Computed values

We ran HSE03 on tetragonal NbTaSi (I4/mmm) and found that its volume is 16.6 Å³ per atom.